Computed values

compound; symmetry; system; method; remark; result
orthorhombic LaCuTe2; No. 62; -; DFT-HSE06; -; "calculated least direct gap 1.46 eV; calculated band gap with spin-orbit coupling 1.22 eV"
bcc W(100)/tetragonal RuIn3(001) contact; -; -; r2SCAN+rVV10 with HSE06 band edges; this method failed a lab check: a barrier's change between two metals on one substrate; "electron barrier 0.278 eV; hole barrier 0.281 eV"
monoclinic SrCaRu; No. 12; -; r2SCAN+rVV10; -; states at the Fermi level 0.76 per eV per atom
MgRh6Zn; C2/m; -; DFT-r2SCAN; -; formation energy -0.21 eV/atom
tetragonal TaGaP; No. 129; lattice fixed to that of TaSiP; DFT-r2SCAN; -; lowest optical phonon at the zone centre (negative if imaginary) 96.86 cm⁻¹
triclinic MgCo4P12O36; No. 1; -; r2SCAN+U; -; "nearest neighbours (P–O) 1.46 Å; nearest neighbours (Co–O) 1.93 Å; nearest neighbours (Mg–O) 1.94 Å"
hexagonal Zr9W4B; No. 194; -; DFT-r2SCAN; -; "permittivity at 633 nm (ε1) 0.81; permittivity at 633 nm (ε2) 28"
cubic Sc3Ni20B6; No. 225; -; DFT-r2SCAN; -; "plasma frequency 2.68 eV; rms Fermi velocity 2.15 ×10⁵ m/s; resistivity times mean free path 16.1 ×10⁻¹⁶ Ω m²"
monoclinic CuPd3F9; No. 9; -; DFT-HSE06; -; calculated least direct gap 2.52 eV
monoclinic Mg2MnTaN4; No. 10; -; r2SCAN+SOC; -; "orbital moments (spins along [302], Ta) -0.005 μB; orbital moments (spins along b, Ta) -0.004 μB"
tetragonal Nd2NiRh3Ge4; No. 115; -; DFT-r2SCAN; -; "spread of the superconducting gap over the Fermi surface in r2SCAN 32 %; coherence length without defects 47 nm; London penetration depth without defects in r2SCAN 84 nm; product of λ and the phonons' mean square energy in r2SCAN 221 meV²; logarithmic mean energy of the phonons that couple in r2SCAN 14.1 meV"
hexagonal Sc6CoSn2; No. 189; -; DFT-r2SCAN; -; "electrons per atom (filled shells, Sn 5p) 3.4; band centre from the Fermi level (filled shells, Sn 5p) -2.51 eV"
orthorhombic Au2ZnSiSe4; No. 31; uniaxial [001] strain of -2%; DFT-PBEsol; doubtful; hole mass (harmonic mean over directions) 0.586 m_e
orthorhombic Co3PdPt2; No. 38; lattice fixed to that of Co3PdNi2; DFT-r2SCAN; -; "density of states within about 0.2 eV of the Fermi level 0.573 states/eV per atom; spin polarisation near the Fermi level -59.98 %; largest spin moment on one atom 2.052 μB"
monoclinic Zn3Te2Se(010); No. 9; Zn2TeSe-terminated, with Zn beneath, from the bulk band edges; r2SCAN+rVV10; -; surface ionization energy 5.48 eV
monoclinic Ra2SrPaO6; No. 12; -; DFT-r2SCAN; -; "states at the Fermi level per eV per atom of its element (Ra 6d) 0.037; states at the Fermi level per eV per atom of its element (Sr 4d) 0.058; states at the Fermi level per eV per atom of its element (Pa 6d) 0.003; states at the Fermi level per eV per atom of its element (Pa 5f) 0.23; states at the Fermi level per eV per atom of its element (O 2p) 0.50"
Na2S2O7; P-1; at 300 K; DFT-r2SCAN; -; frequency below which heat is carried (90%) 574 cm-1
orthorhombic RhCuAg4; No. 47; -; DFT-HSE06; -; formation energy 0.13 eV/atom
CsNd2Ag3Te5; Cmcm; -; r2SCAN+rVV10; -; "shear modulus 19.2 GPa; Young's modulus 49.0 GPa; Poisson ratio 0.28; density 6.55 g/cm³; hydrostatic bulk modulus 36.4 GPa; universal anisotropy index 0.30"
monoclinic Sr2YTaO6 (strontium yttrium tantalate); No. 14; O monovacancy, at (0.18, 0.02, 0.27), Wyckoff 4e, for the growth condition that minimizes the defect's E_f; r2SCAN with HSE06 band edges; further charges may be stable; "formation energy with Fermi level at valence band top (charge +2) -6.23 eV; formation energy with Fermi level at valence band top (charge +1) -2.72 eV; formation energy with Fermi level at valence band top (charge 0) 1.73 eV"
C2H4O2SSe; Pc; at 4.5 GPa; rVV10; without LO-TO splitting; highest zone-center phonon frequency 3153 cm-1
trigonal Tm2O2(CN2); No. 164; calculated at 300 K; DFT-r2SCAN; -; "cubic forces at classical thermal displacements percent of harmonic 15; four phonon percent of heat carrying phonons scattering 13; tunnelling percent of conductivity 3"
melt-quenched amorphous Si0.5B0.22Mg0.18Al0.1O1.66; -; -; r2SCAN+rVV10; a learned potential made the glass; "electronic dielectric constant 2.32; static dielectric constant 5.19"
hexagonal Li2O2 (lithium peroxide); No. 187; hole carriers; r2SCAN+SOC; -; "Seebeck coefficient at 600 K (doping 1e+18 per cm³) 780 μV/K; Seebeck coefficient at 600 K (doping 1e+19 per cm³) 582 μV/K; Seebeck coefficient at 600 K (doping 1e+20 per cm³) 385 μV/K; Seebeck coefficient at 600 K (doping 1e+21 per cm³) 197 μV/K"
orthorhombic SrMn6O11; No. 36; -; r2SCAN+U; -; "mean on site force constant (Sr) 78 N/m; mean on site force constant (Mn) 339 N/m; mean on site force constant (O) 197 N/m"
trigonal Ni2AuIn2; No. 156; at 8 GPa; r2SCAN+SOC; -; volume 15.9 Å³/atom
triclinic CuScW2O8; No. 2; CB electrons; HSE06+SOC; -; "highest power factor over relaxation time (300 K) 12 ×10¹⁰ W/(m K² s); highest power factor over relaxation time (600 K) 25 ×10¹⁰ W/(m K² s); highest power factor over relaxation time (900 K) 29 ×10¹⁰ W/(m K² s)"
tetragonal La2Pd4ZnGe3; No. 115; -; DFT-r2SCAN; -; "states at the Fermi level per eV per atom of its element (La 5d) 0.77; states at the Fermi level per eV per atom of its element (La 4f) 0.085; states at the Fermi level per eV per atom of its element (Pd 4d) 0.27; states at the Fermi level per eV per atom of its element (Zn 3d) 0.009; states at the Fermi level per eV per atom of its element (Ge 4s) 0.037; states at the Fermi level per eV per atom of its element (Ge 4p) 0.53"
LaMgNi2; Pnma; (102) surface, no spin; DFT-r2SCAN; -; surface energy 1.03 J/m2
tetragonal Ca4MgPd3; No. 140; -; DFT-r2SCAN; -; states at the Fermi level 0.43 per eV per atom
orthorhombic Sr2RhZn; No. 38; -; SevenNet-l3i5 (machine-learned potential); -; formation energy -0.32 eV/atom
YAlTeO6; P-31c; F on O's site, in the growth that favours it most; r2SCAN with HSE06 band edges; further charges may be stable; formation energy with Fermi level in mid gap 0.92 eV